Crystal	Space group	Functional	Magnetic moment [μB/formula unit]
Mg₁₆Cd₇SnTe₈Se₁₆	Pm	HSEsol	0.00